Simulation summary

the ruthenium aluminum silicide Ru6Al5Si [Cmmm, No. 65] was studied in PBEsol, where its frequency of the lowest Γ-point optical mode (negative values denote imaginary frequencies) equals 122.9 cm^-1.